Computed values

| Formula | Symmetry | Theory | Result |
|---|---|---|---|
| Zr10ZnCdPb6 | P-31m | r²SCAN | unit cell volume 403.5 Å³; number of formula units Z 1; volume per atom 22.42 Å³ |
| In₂CO | #187 | DFT-LDA | unit cell volume (4 atoms) 59.45 Å³ |